DFT results

## Rb3CeSc3Se8 (R-3m)
r2SCAN+rVV10 results
cell volume (hexagonal axes): 1322 Å³
number of formula units Z: 3

## In5AlP2As4 (P4mm, tetragonal)
PBEsol results
cell volume: 254.9 Å³
number of atoms in the cell: 12

## RbGeI3 (P212121, orthorhombic)
r2SCAN+rVV10 results
cell volume (20 atoms): 763.6 Å³

## 2H-CuScO2 (P63/mmc, hexagonal)
WC results
cell volume (8 atoms): 100.7 Å³
volume per atom: 12.58 Å³

## TiNb2CN2 (I4/mmm, tetragonal)
r2SCAN-L results
cell volume: 128.1 Å³
number of formula units Z: 2

## Mn3Fe4Co2Si3 (Imm2, orthorhombic)
PBE results
cell volume: 262.8 Å³
number of atoms in the cell: 24
volume per atom: 10.95 Å³

## In2GaBP4 (Amm2, orthorhombic)
PET-OMat-S+D3(BJ) (machine-learned potential) results
cell volume: 641.3 Å³
number of atoms in the cell: 32

## Ga3AlP3Sb (Amm2, orthorhombic)
r²SCAN results
cell volume: 357.1 Å³
number of atoms in the cell: 16
volume per atom: 22.32 Å³

## RuCuO3 (R-3, rhombohedral)
optPBE-vdW results
cell volume (hexagonal axes): 321.3 Å³
number of atoms in the cell: 30

## Mn3FeB4 (Pc, monoclinic)
MACE-MPA-0 (machine-learned potential) results
cell volume (Z = 2): 124.4 Å³

## Rb2AuCl (Cmcm)
PBEsol results
cell volume: 566.9 Å³
number of atoms in the cell: 16

## BiCuPdSe3 (P212121)
r²SCAN results
cell volume: 554.6 Å³
number of formula units Z: 4